Computed values

VCl3 (vanadium(III) chloride) (space group R-3) | r2SCAN+rVV10 | conventional cell volume (hexagonal axes) 551.3 Å³ | number of formula units Z 6 | volume per atom 22.97 Å³